ScCo2 in Fd-3m by GGA-PBEsol (remark: doubtful) -> total magnetic moment 1.36 μB per formula unit
MnFeCo2Ni6 in Pm by DFT-LDA (remark: another spin order may be lower) -> total magnetic moment 11.36 μB per formula unit
Hg3Mg5 in P63/mcm by r²SCAN -> total magnetic moment 0.00 μB per formula unit
EuNa2O4Sc in R-3m by r²SCAN (remark: the magnetic order is undecided) -> total magnetic moment 6.0 μB per formula unit